Computed values

crystal; space group; functional; total spin moment [μB per formula unit]
TaCu3; P4/mmm; r2SCAN; 0.00
cubic HfFe4Pd; F-43m; LDA; 6.25